HfTaGa (space group Ima2)
functional: HSE06
unit cell volume (12 atoms): 217.4 Å³